r2SCAN gives the (310) surface of Ir4Zn3Al (space group Im-3m) a surface energy of 2.40 J/m².